Calculated properties

Ga2(SeO3)3 (P63/m), at 600 K by r²SCAN -> lattice thermal conductivity along the a axis within a single 100 nm grain 1.5 W/m-K, b-axis lattice thermal conductivity of a single 100 nm grain 1.5 W/m-K, intragranular κ_lat along the c axis (grain size 100 nm) 2.9 W/m-K
ordered Zr0.5Ti0.5Ta2Mo3 (#12), at p = 2.5 GPa by r²SCAN -> unit cell dimension a 9.066 Å, unit-cell edge length b 6.411 Å, unit-cell edge length c 7.208 Å, volumetric mass density 12.02 g/cm3, average nearest-neighbor distance ⟨dNN⟩ 2.765 Å, shortest Ta nearest-neighbour distance 2.759 Å
SrAgAuZn2 (Imm2) by r²SCAN -> real permittivity ε′ at 633 nm -17, ε2 at 633 nm 11
Ca5MgSe6 (C2/m), at 600 K by r2SCAN+rVV10 -> lattice thermal conductivity (κl) along [100] 3.3 W/m-K, κL along b 3.2 W/m-K, c-axis lattice thermal conductivity 3.2 W/m-K
HfTa5Ru6 (Cmmm) by r²SCAN -> color coordinate L* 76, a* (CIELAB colour) 1, CIELAB b* -4, C*ab 4
Ag3O (#162) by r²SCAN -> a-axis resistivity at 300 K 67 micro-ohm cm, electrical resistivity along the c axis at 300 K 42 micro-ohm cm
La2PdIn3 (#25) by r²SCAN -> Bader volume averaged over La sites 24.3 Å^3, Bader volume averaged over Pd sites 26.4 Å^3, Bader volume averaged over In sites 29.1 Å^3
KIrF6 (R-3) by r2SCAN shifted to the HSE06 gap -> long-wavelength refractive index 1.69, ε∞ 2.84, long-wavelength Δn 0.048, birefringence at a wavelength of 589 nm 0.796, direct absorption edge (α = 1 μm⁻¹) 2.01 eV
KTl(SH)2 (#87) by r²SCAN -> ΔHf -0.60 eV/atom
Rb5CuO2S (#123) by r2SCAN+rVV10 -> ΔHf -1.18 eV/atom
Hf4AuC2Sb (#187) by r²SCAN -> ε2^inter(3 eV) 9.6, ε2^inter(5 eV) 9.7
AlPO4 (Fddd) by r2SCAN+rVV10 -> ΔHf -2.84 eV/atom [experimental value: AlPO4 (phase not stated): formation enthalpy -1733.8 kJ/mol, or -2.9949 eV/atom (single crystal, 298 K)]
ZnSiSb2 (I-42d), temperature: 600, bands: hse06, carriers: holes, doping: 19 by strained cells' levels (r2SCAN, without spin-orbit coupling) -> hole deformation potential 2.0 eV
BaGa2GeO6 (#148) by HSE06 -> electron effective mass 0.38 mₑ
Hg2ZnS3 (#36), (110) slab by r²SCAN -> surface energy 0.28 J/m²
NaRh2O4 (Pnma) by r2SCAN+DMFT at 600 K -> DMFT magnetic-ion character of the band-edge states (lesser of the two edge values, 0 if there is no gap or a broad band defines it) 0.00 %
bonaccordite (Ni2FeO2(BO3)) by r2SCAN+U -> Bader volume averaged over Ni sites 8.6 Å^3, Bader volume averaged over Fe sites 7.5 Å^3, Bader volume averaged over B sites 1.6 Å^3, Bader volume averaged over O sites 11.7 Å^3
Cs2TbDyS4 (#164) by r2SCAN+rVV10 -> electron eff. mass (ab plane) 0.47 mₑ, me* along c 0.56 mₑ
amorphous Ga16.7Ta16.7O66.7 by r2SCAN with HSE06's shift (remark: a learned potential made the glass) -> calculated Tauc gap energy ET 4.827 eV, index of refraction (n) for 633 nm light 1.974
NaLiNi2O4 (P-1) by PET-OMat-S (machine-learned potential) -> polycrystalline transverse sound velocity 3.941 km/s, Debye temperature (elastic) 613.5 K
Cd3Te2S (#156) by r2SCAN + spin-orbit coupling (remark: The undoped crystal's own electrons and holes change the coefficient by 10 μV/K or more up to 10¹⁸ per cm³ at 600 K and up to 10¹⁹ at 900 K, and the second set's often at heavier doping and lower temperature too. Those values, of which some even have their sign reversed, hang on the gap, and on giving electrons and holes the same relaxation time. r2SCAN usually makes a gap too narrow. HSE06 gives these bands a gap of 0.70 eV) -> intrinsic a-axis conductivity normalised by the relaxation time τ at 300 K 0.0015 ×10¹⁸ per Ω m s, intrinsic a-axis conductivity normalised by the relaxation time τ at 600 K 0.10 ×10¹⁸ per Ω m s, intrinsic a-axis conductivity normalised by the relaxation time τ at 900 K 0.50 ×10¹⁸ per Ω m s, σcc/τ at zero doping and T = 300 K 0.00094 ×10¹⁸ per Ω m s, σcc/τ at zero doping and T = 600 K 0.070 ×10¹⁸ per Ω m s, σcc/τ at zero doping and T = 900 K 0.36 ×10¹⁸ per Ω m s
BaSr2CdSb2O (I4mm) by r²SCAN -> volumetric mass density 5.296 g/cm3, average nearest-neighbor distance ⟨dNN⟩ 2.757 Å, unit cell dimension a 4.984 Å, unit-cell edge length c 17.28 Å, average Cd-site bond length (first coordination sphere) 2.868 Å
ordered Hf0.5Zr0.5N (#166) by r²SCAN -> abs. cross section per particle volume (small sphere in water, 400–700 nm) 67 μm²/μm³, abs. cross section per particle volume (small sphere in water, 700–1350 nm) 0.82 μm²/μm³
KAgYCl5 (#15) by r2SCAN+rVV10 -> 3p-projected electron count per K site in the occupied bands 6.0, band center ε_3p − E_VBM of occupied K states -12.14 eV, 4d-projected electron count per Ag site in the occupied bands 9.9, band center ε_4d − E_VBM of occupied Ag states -1.44 eV, 4d-projected electron count per Y site in the occupied bands 1.6, 3p-projected electron count per Cl site in the occupied bands 5.5
Rb3Ho2TmTe6 (#12) by HSE06 (remark: 4f levels left out) -> calculated VBM–CBM gap 1.97 eV
HfZrGa (#69), 600 K by r²SCAN -> median free path ℓ of the phonons that carry heat 14 nm, median phonon group velocity (heat-carrying modes) 2.2 km/s, median lifetime of the phonons responsible for heat conduction 6.0 ps
Zr4C2Te (#166) by r²SCAN -> nearest-neighbour Zr–C distance 2.31 Å, nearest-neighbour Zr–Te distance 2.98 Å
Y2Pt3InGa4 (#115) by r²SCAN -> R at λ = 450 nm 44 %, R at λ = 550 nm 49 %, R at λ = 633 nm 53 %, R at λ = 650 nm 54 %
Ti3Pt (#223) by HSEsol+SOC -> near-Fermi-level density of states (DOS, window half-width ≈ 0.2 eV) 0.865 states/eV per atom
ordered CdTe0.875Se0.125 (#216) by HSE06 with spin-orbit coupling where it matters, averaged at 300 K, over all directions -> HSE06 mean hole effective mass mh* 0.53 mₑ
Ba2IrS (#11) by r2SCAN+rVV10 -> Ba-5d N(EF) per eV per Ba atom 0.14, Ir-5d N(EF) per eV per Ir atom 0.39, S-3p N(EF) per eV per S atom 0.029
MnGe2Cl6 (C2/m) by r2SCAN+U+rVV10 -> energy above the hull (EAH) 37 meV atom⁻¹, volumetric mass density 3.25 g/cm3